r2SCAN+rVV10 predicts that trigonal Nb3SI3Br4 [P3m1] has a hole effective mass in the ab plane of 6.3 m0 and a hole mass parallel to the c-axis of 9.5 m0.

r2SCAN+rVV10 with HSE06 band edges gives tellurium-site iodine in orthorhombic Hg2BeTe3 (mercury beryllium telluride) [Cmc2_1] (site 8b at 0.15 0.19 0.39) a (0/+1) CTL above the VBM of 1.21 eV and a donor ionization energy (0/+1) of 0.01 eV.

MACE-MPA-0 (machine-learned potential) gives InScGe2O7 [C2/m] (C2 order with 67% unlike pairs) a V/N of 13.2 Å³/atom.

r2SCAN+rVV10 predicts that BiCrBPTe6 [P1] (remark: the magnetic order is undecided) has a net magnetization of 0.30 Bohr magnetons per atom.

r2SCAN predicts that monoclinic SrBiO3 (+1.5% biaxial strain in the (010) plane) has a strong-absorption edge at α = 10 × 10⁴ cm⁻¹ of 1.391 eV, a reflectivity at 589 nm of 9.913 %, a 589 nm refractive index of 1.675, an optical constant k at λ = 589 nm of 0.531, a 193 nm refractive index of 2.087 and an optical constant k at λ = 193 nm of 1.353.

M08-SO gives ilmenite-type calcium stannate (+0.75% shear strain between [1-100] and [11-20]) a strong-absorption edge at α = 10 × 10⁴ cm⁻¹ of 7.834 eV, a reflectivity at 589 nm of 6.751 %, a 589 nm refractive index of 1.702, an optical constant k at λ = 589 nm of 0.000, a 193 nm refractive index of 1.875 and an optical constant k at λ = 193 nm of 0.000.

r2SCAN gives orthorhombic Ta-Nb-Zn compound TaNbZn [Cmmm] a g(EF) of 0.53 per eV per atom.

r2SCAN predicts that tetragonal Sc-Co-Ga compound Sc5Co4Ga [P4/mmm] has a G-modulus of 63.4 GPa, a Young's modulus E of 156 GPa, a Poisson coefficient of 0.23, a mass per unit volume of 5.43 g/cc, a modulus of hydrostatic compression of 95.2 GPa and a Ranganathan–Ostoja-Starzewski anisotropy index of 0.02.

r2SCAN+rVV10 gives Y2ZnSe4 spinel(111) surface (terminated by a half-occupied layer of Y over Zn) a γ_surf of 0.74 J/m².

r2SCAN gives triclinic Ba5Ti2N6 (barium titanium nitride) [P-1] (at 300 K) an upper cut-off frequency enclosing 50% of the integrated spectral thermal conductivity κ(ω) for 100 nm grains of 42 cm-1 and an upper cut-off frequency enclosing 90% of the integrated spectral thermal conductivity κ(ω) for 100 nm grains of 356 cm-1.

r2SCAN+rVV10 predicts that Cu(111) (Fm-3m) on top of Mg2SiO4(100) (Pnma) (remark: this method failed a lab check: work of separation) has a work of separation of 0.856 J/m².

r2SCAN predicts that amorphous Si68Al26Sc6 oxynitride with 35% N (remark: a learned potential made the glass) has a ΔE_form of -2.272 eV per atom.